Calculated properties

Q: What does r2SCAN+rVV10 give for Cs2Li2ZrTe4 (space group C222)?
A: The energy of formation is -1.24 eV per atom.

Q: What does DFT (r2SCAN) give for Ca2Ni2Si (space group C2/c)?
A: The unscreened plasma energy of free electrons is 3.40 eV, the least unscreened plasma energy over polarisations is 1.66 eV, the lowest plasmon is 12.82 eV, the plasmonic quality −ε1/ε2 at 633 nm is 0.23, the sunlight absorbed by an opaque piece is 43 % and the daylight through a 10 nm film is 32 %.

Task: estimate the DFT (r2SCAN) result for YCu4Al2 (space group I4/mmm).
Answer: density 6.40 g/cm³, energy above competing phases 19 meV/atom, cohesive energy 4.21 eV/atom and states at Fermi level 0.37 per eV per atom

Task: estimate the r2SCAN shifted to the HSE06 gap result for Ca2ZrS4 (space group Pbam).
Answer: refractive index at long wavelengths 2.46, electronic permittivity 6.04, refractive index at 589 nm 2.67, birefringence at long wavelengths 0.095, birefringence at 589 nm 0.168 and onset of direct absorption at 1 per μm 2.57 eV

Q: What does DFT (r2SCAN) give for Zr5Pb3P (space group P6_3/mcm)?
A: The volume is 21.9 Å³ per atom.

Q: What does r2SCAN with HSE06 band edges give for O vacancy in Lu3AlO6 (space group Cmc21) (site 8b at 0.16 0.02 0.27, in the growth that favours it most) (remark: further charges may be stable)?
A: The formation energy with Fermi level in mid gap is -0.23 eV.

Q: What does DFT (r2SCAN) give for Fr2Na3Br4Cl (space group C2/m)?
A: The energy of formation is -1.96 eV per atom.

Task: estimate the DFT (r2SCAN) result for Y2RhIrZn (space group Imm2).
Answer: volume 19.8 Å³ per atom